Simulation summary

[PET-OMAD-S (machine-learned potential)] Sn2GeSi (R3m): shear modulus (Hill average) = 27.84 GPa, Young's modulus (Hill average) = 71.30 GPa, elastic constant C11 = 96.22 GPa, elastic constant C12 = 35.91 GPa, elastic constant C13 = 30.29 GPa, elastic constant C33 = 101.7 GPa
[SevenNet-l3i5 (machine-learned potential)] Ga4NP2Sb (P-4m2): shear modulus (Hill average) = 27.35 GPa, Young's modulus (Hill average) = 73.08 GPa, elastic constant C11 = 115.1 GPa, elastic constant C12 = 52.51 GPa, elastic constant C13 = 60.04 GPa, elastic constant C33 = 95.12 GPa
[PET-OMat-S (machine-learned potential)] LiCoC2O6 (R-3): shear modulus (Hill average) = 58.65 GPa, Young's modulus (Hill average) = 140.3 GPa, elastic constant C11 = 258.9 GPa, elastic constant C12 = 40.59 GPa, elastic constant C13 = 6.24 GPa, elastic constant C33 = 123.8 GPa
[PBEsol] KAgH3 (I4/mmm): shear modulus (Hill average) = 13.98 GPa, Young's modulus (Hill average) = 33.61 GPa, elastic constant C11 = 49.20 GPa, elastic constant C12 = 3.99 GPa, elastic constant C13 = 8.47 GPa, elastic constant C33 = 30.93 GPa
[PET-OMAD-S (machine-learned potential)] ScTiB4 (P6/mmm), superlattice period 1 + 1: shear modulus (Hill average) = 210.9 GPa, Young's modulus (Hill average) = 469.3 GPa, elastic constant C11 = 541.7 GPa, elastic constant C12 = 39.71 GPa, elastic constant C13 = 77.70 GPa, elastic constant C33 = 363.1 GPa
[EAM (force field)] MgTi3Pt4 (R-3m): shear modulus (Hill average) = 27.96 GPa, Young's modulus (Hill average) = 79.48 GPa, elastic constant C11 = 251.2 GPa, elastic constant C12 = 142.1 GPa, elastic constant C13 = 115.2 GPa, elastic constant C33 = 269.6 GPa
[PET-OMAD-S (machine-learned potential)] Na2BaSrAs2 (P-4m2): shear modulus (Hill average) = 11.29 GPa, Young's modulus (Hill average) = 29.85 GPa, elastic constant C11 = 43.38 GPa, elastic constant C12 = 24.43 GPa, elastic constant C13 = 16.07 GPa, elastic constant C33 = 51.63 GPa
[PET-OMat-S (machine-learned potential)] Pt6CuSb (Fm-3m): shear modulus (Hill average) = 43.74 GPa, Young's modulus (Hill average) = 122.2 GPa, elastic constant C11 = 229.0 GPa, elastic constant C12 = 183.0 GPa, elastic constant C44 = 67.16 GPa, Poisson's ratio (Hill average) = 0.397
[MACE-MPA-0 (machine-learned potential)] Sc2MnNi2 (Immm) (remark: not the ground state): shear modulus (Hill average) = 38.41 GPa, Young's modulus (Hill average) = 102.1 GPa, Poisson's ratio (Hill average) = 0.329, longitudinal speed of sound in a polycrystal = 5.277 km/s, transverse speed of sound in a polycrystal = 2.667 km/s, elastic Debye temperature = 352.3 K
[PET-OMAD-S (machine-learned potential)] MgZn2Se3 (Imm2): shear modulus (Hill average) = 22.04 GPa, Young's modulus (Hill average) = 58.44 GPa, Poisson's ratio (Hill average) = 0.326, longitudinal speed of sound in a polycrystal = 4.308 km/s, transverse speed of sound in a polycrystal = 2.189 km/s, elastic Debye temperature = 254.7 K
[SevenNet-l3i5 (machine-learned potential)] Cs2TaBr2I4 (C2/m): shear modulus (Hill average) = 3.30 GPa, Young's modulus (Hill average) = 8.72 GPa, elastic constant C11 = 12.69 GPa, elastic constant C12 = 4.77 GPa, elastic constant C13 = 6.81 GPa, elastic constant C33 = 11.88 GPa
[r2SCAN+D3(BJ)] SiS2 (P42/nmc): shear modulus (Hill average) = 22.68 GPa, Young's modulus (Hill average) = 56.51 GPa, elastic constant C11 = 190.9 GPa, elastic constant C12 = -8.78 GPa, elastic constant C13 = 9.89 GPa